Computed values

Zr2TiPtSe8 [P2/m] by HSE06+D3(BJ) (remark: doubtful: it includes the strain energy of another functional's geometry) → formation energy -1.14 eV per atom
AuSbP2F12 [P21/c] by r2SCAN+rVV10 → formation energy -2.43 eV per atom
FrFe2Cl8 [C2/m] by r2SCAN+U+rVV10 → formation energy -1.11 eV per atom
ScAl2Sn [I4/mmm] by r2SCAN meta-GGA → formation energy -0.34 eV per atom
Ca2YMoO6 [P21/c] by r2SCAN+U → formation energy -3.08 eV per atom
FeRhTeO6 [P42nm] by r2SCAN+U → formation energy -1.31 eV per atom
CaLaGaSi [Amm2] by vdW-DF3-opt1 → formation energy -0.65 eV per atom
Ba2Al3InSe4Te4 [Pm] by PBEsol+D3 (remark: doubtful: it includes the strain energy of another functional's geometry) → formation energy -0.98 eV per atom
alpha-CuInSe2 by DFT-LDA → formation energy -0.35 eV per atom; vs lab value: formation enthalpy = -200 kJ/mol, or -0.52 eV/atom
Ag2InGaO4 [P-3m1] by LAK (remark: doubtful: it includes the strain energy of another functional's geometry) → formation energy -1.43 eV per atom
Sr2Pd3CdBi4 [P-4m2] by optB86b-vdW (remark: doubtful: it includes the strain energy of another functional's geometry) → formation energy -0.52 eV per atom
Tl3Ac2SbTe6 [C2/m] by r2SCAN+rVV10 → formation energy -0.94 eV per atom
BaPd5P3 [Cmcm] by r2SCAN meta-GGA → formation energy -0.74 eV per atom
ZrTeF2 [Pmmn] by SevenNet-0 (machine-learned potential) → formation energy -2.26 eV per atom
In2GaAlP4 [Amm2] by GGA-PBEsol → formation energy -0.33 eV per atom
HgMn3SeTe3 [P3m1] by GGA-PBEsol (remark: not the ground state) → formation energy 0.02 eV per atom
Hf2TiPd2Ni2Sb4 [Pm] by BLYP (remark: doubtful: it includes the strain energy of another functional's geometry) → formation energy -0.33 eV per atom
La6Ag2In [Immm] by r2SCAN meta-GGA → formation energy -0.24 eV per atom
C6H22B10Ge2 [P2/c] by r2SCAN+rVV10 → formation energy -0.11 eV per atom
Hf2ZrTaN4 [Pmm2] by HSE06 hybrid DFT (remark: doubtful: it includes the strain energy of another functional's geometry) → formation energy -1.60 eV per atom
BaRhBi3 [I4mm] by r2SCAN+rVV10 → formation energy -0.52 eV per atom
Na2PbCl6 [P-3m1] by GGA-PBEsol → formation energy -1.15 eV per atom
MnRhPdIn [I-4m2] by r2SCAN meta-GGA → formation energy -0.56 eV per atom
ZrP2S6 [Fdd2] by r2SCAN+rVV10 → formation energy -0.78 eV per atom